DFT results

[PBEsol] delafossite CuAlO2 (space group R-3m): lowest optical phonon at the zone centre (negative if imaginary) = 154.8 cm⁻¹, mean lattice thermal conductivity at 300 K = 60.78 W/(m K), lattice thermal conductivity across the c axis at 300 K = 55.63 W/(m K), lattice thermal conductivity along the c axis at 300 K = 71.07 W/(m K), mean lattice thermal conductivity at 300 K with a single isotope of each element = 61.62 W/(m K); vs measured: thermal conductivity = 3.5 W/(m K) (delafossite, 298 K)
[MACE-MPA-0 (machine-learned potential)] LaGaO3 (space group Pm-3m): lowest optical phonon at the zone centre (negative if imaginary) = 36.78 cm⁻¹
[PBEsol] TaV2N3 (space group P-6m2): lowest optical phonon at the zone centre (negative if imaginary) = 178.8 cm⁻¹
[PBEsol] HfWNb2N4 (space group P-6m2): lowest optical phonon at the zone centre (negative if imaginary) = 78.21 cm⁻¹, resistivity from phonons at 300 K (in the basal plane) = 30.47 μΩ cm, resistivity from phonons at 300 K (along c) = 142.4 μΩ cm, electron-phonon coupling constant λ = 0.548, electrons' mean free path at 300 K = 3.993 nm
[PBEsol] 3R-LaCuO2: lowest optical phonon at the zone centre (negative if imaginary) = 112.8 cm⁻¹, mean lattice thermal conductivity at 300 K = 14.40 W/(m K), lattice thermal conductivity across the c axis at 300 K = 12.79 W/(m K), lattice thermal conductivity along the c axis at 300 K = 17.61 W/(m K), mean lattice thermal conductivity at 300 K with a single isotope of each element = 14.46 W/(m K)
[Stillinger-Weber (force field)] Hg2ZnS3 (space group P3m1): lowest optical phonon at the zone centre (negative if imaginary) = 47.78 cm⁻¹
[PBEsol] InAl2N2As (space group I-4m2): lowest optical phonon at the zone centre (negative if imaginary) = 113.1 cm⁻¹
[GFN1-xTB (tight binding)] In2Ga3P5 (space group C2): lowest optical phonon at the zone centre (negative if imaginary) = 79.64 cm⁻¹
[PET-OMat-S (machine-learned potential)] IrPdSi2 (space group P4/mmm): lowest optical phonon at the zone centre (negative if imaginary) = 43.63 cm⁻¹
[PBEsol] K3Sb (space group P63/mmc): lowest optical phonon at the zone centre (negative if imaginary) = 36.89 cm⁻¹
[SevenNet-0 (machine-learned potential)] Hf2Pd (space group I4/mmm), (001) biaxial strain, ε = +1%: lowest optical phonon at the zone centre (negative if imaginary) = 77.68 cm⁻¹
[PET-OMat-S (machine-learned potential)] NbWAl6 (space group Cmmm): lowest optical phonon at the zone centre (negative if imaginary) = 96.32 cm⁻¹